Simulation summary

crystal & symmetry & system & theory & remark & result & experiment \\
\hline
YPd$_{3}$Au$_{4}$ & I4/mmm & - & r2SCAN & - & imaginary dielectric function ε$_{2}$ (interband only) at 3 eV 13; imaginary dielectric function ε$_{2}$ (interband only) at 5 eV 6.2 & - \\
La$_{5}$SbSe$_{4}$ & I4/mmm & - & r2SCAN+rVV10 & - & average interband ε₂ between 800 and 2500 nm 4.8 & - \\
Ba$_{2}$Se$_{3}$ & Cmc2$_{1}$ & - & r2SCAN+rVV10 & - & splitting of the top two valence bands 0.08 eV & - \\
La$_{2}$Ag$_{3}$Al & Fmmm & - & r2SCAN & - & imaginary dielectric function ε$_{2}$ (interband only) at 3 eV 6.8; imaginary dielectric function ε$_{2}$ (interband only) at 5 eV 5.6 & - \\
Gd$_{3}$GaO$_{6}$ & Cmc2$_{1}$ & - & r2SCAN & - & shear modulus μ 62.1 GPa; modulus of elasticity in tension 163 GPa; Poisson's ratio σ 0.31; mass density 7.64 g/cm³; B 144 GPa; universal anisotropy index (5G_V/G$_{R}$ + K$_{V}$/K$_{R}$ − 6) 0.33 & - \\
KIn$_{2}$WF$_{8}$ & C2/m & - & HSE06 & - & theoretical E$_{g}$^dir 1.09 eV & - \\
Ga2Al3BAs6 & Cm & neutral Ga interstitial, 72-atom cell, from the pure elements & r2SCAN+D3(BJ) & doubtful: it includes the strain energy of another functional's geometry & ΔE$_{f}$ 1.37 eV & - \\
amorphous Si53N39O8 at 2.537 g/cm³ & - & - & r2SCAN & a learned potential made the glass & zero-frequency dielectric constant 9.79 & - \\
ZrMn$_{2}$Si$_{2}$ & I4/mmm & - & r2SCAN & - & real dielectric function ε$_{1}$(633 nm) 2.2; absorptive part ε$_{2}$ of the complex permittivity for 633 nm light 21 & - \\
beta′-MoO$_{3}$ & P2$_{1}$/c & sheared by +4.5% between the [010] and [001] axes & PBEsol & - & lowest optical phonon frequency at Γ (imaginary shown as negative) 28.44 cm^-1; mean electronic dielectric constant ε$_{∞}$ 6.164; n$_{∞}$ (orientational average) 2.483 & unstrained MoO3 (Pnma): electronic permittivity = 5.31, refractive index = 2.3 \\
SrPt3Ga2 & P6/mmm & neutral Sr-on-Ga antisite, 36-atom cell & HSE06 & - & electronic DOS in a window of about ±0.4 eV centered on the Fermi energy 0.238 states/eV per atom & - \\
YNiSb(100)/tetragonal BaTiO$_{3}$(100) stack & - & - & r2SCAN+rVV10 & - & interfacial work of separation 1.65 J m-2; minimum distance across the interface d$_{min}$ 1.79 Å; interface dipole potential -0.347 eV & - \\
Pd$_{7}$SnAs$_{2}$ & I4/mmm & - & r2SCAN & - & average Pd Bader charge -0.15 e; average Sn Bader charge 0.82 e; average As Bader charge 0.12 e & - \\
amorphous Sn–Ge–In–O (15 at.% Sn, 10.1 at.% Ge, 9.8 at.% In and 65 at.% O) & - & - & r2SCAN+rVV10 & a learned potential made the glass & amorphous limit of thermal conductivity (Cahill–Pohl) at 300 K 0.95 W/(m·K); Cahill minimum lattice thermal conductivity κ$_{min}$ at high temperature 1.1 W/(m·K); longitudinal acoustic velocity 5.13 km s⁻¹; shear-wave velocity V$_{S}$ 2.64 km s⁻¹ & - \\
CuMnIn$_{2}$Se$_{4}$ & I$\bar{4}$2m & - & r2SCAN+rVV10 & - & N_3d(E$_{F}$) of Cu in states/(eV·Cu atom) 0.062; N_3d(E$_{F}$) of Mn in states/(eV·Mn atom) 0.71; N_5s(E$_{F}$) of In in states/(eV·In atom) 0.53; N_5p(E$_{F}$) of In in states/(eV·In atom) 0.13; N_4p(E$_{F}$) of Se in states/(eV·Se atom) 0.24 & - \\
KSrRhH$_{6}$ & F$\bar{4}$3m & biaxially strained by +3% in the (110) plane & RS-DDH & - & theoretical minimum direct band gap 5.511 eV & - \\
LaMgPt2Al & I-4m2 & - & r2SCAN & - & unscreened Drude plasma energy 4.79 eV; lowest principal unscreened plasma frequency 4.21 eV; first (lowest) plasmon energy 12.29 eV; plasmonic quality factor −ε$_{1}$/ε$_{2}$ at 633 nm 0.71; solar-weighted absorptance of an optically thick sample 35 %; visible transmittance T$_{vis}$ at a film thickness of 10 nm 41 % & - \\
Sn$_{7}$Si$_{2}$C & R3m & - & LDA & - & theoretical VBM–CBM gap 0.00 eV & - \\
In(O$_{2}$)F$_{4}$ & C2/m & - & r2SCAN+rVV10 & - & shear modulus μ 30.6 GPa; modulus of elasticity in tension 80.8 GPa; Poisson's ratio σ 0.32; mass density 4.41 g/cm³; B 72.8 GPa; universal anisotropy index (5G_V/G$_{R}$ + K$_{V}$/K$_{R}$ − 6) 2.4 & - \\
YAg(111)/Bi$_{2}$Te$_{3}$(0001) stack & - & - & r2SCAN+rVV10 & - & minimum distance across the interface d$_{min}$ 3.01 Å & - \\
Rb3SmP2S8 & P21 & - & r2SCAN+rVV10 and r2SCAN & - & elastic tensor component C$_{11}$ 31.4 GPa; elastic tensor component C$_{12}$ 10.1 GPa; elastic tensor component C$_{13}$ 22.1 GPa; elastic tensor component C$_{22}$ 55.3 GPa; elastic tensor component C$_{23}$ 8.0 GPa; elastic tensor component C$_{33}$ 32.4 GPa & - \\
Ba$_{6}$Bi$_{2}$SbP & P2$_{1}$/c & - & r2SCAN+SOC & - & VB spin splitting 0.00 meV; valence-band spin-splitting coefficient α 0.00 eV Å; conduction-electron spin splitting 0.00 meV; linear spin-splitting coefficient of the conduction band 0.00 eV Å & - \\
NbFeGa & P$\bar{6}$2m & - & r2SCAN+SOC & - & anisotropy constant K -0.40 MJ/m³; MCA energy -0.11 meV per magnetic atom & - \\
NaBC & P6$_{3}$/mmc & temperature: 300 & r2SCAN & - & r2SCAN-BTE phonon thermal conductivity at 300 K, maximised over all directions 114.53 W/(m·K); κ$_{L}$ (avg., isotopically pure, 300 K, r2SCAN-BTE) 95.35 W/(m·K); four-phonon contribution to the total scattering rate of heat-carrying phonons at 300 K (BTE, r2SCAN) 9.6 %; Λ$_{50}$ at 300 K (phonon BTE, r2SCAN) 52.5 nm; lattice thermal conductivity along the a axis at 300 K from the Boltzmann transport equation with r2SCAN 114.53 W/(m·K); lattice thermal conductivity along the b axis at 300 K (BTE, r2SCAN) 114.53 W/(m·K) & - \\